First-principles data

According to MS2, lithium peroxide in Fm-3m, #225 has a volume of the conventional unit cell (8 atoms) of 66.14 Å³.